Calculated properties

Al<sub>3</sub>RhS<sub>6</sub> (R-3)
functional: r2SCAN
electron Frohlich coupling: 0.623
electron polaron binding: 29 meV
electron polaron mass: 0.84 m_e
hole Frohlich coupling: 1.10
hole polaron binding: 52 meV
mean longitudinal polar phonon: 46 meV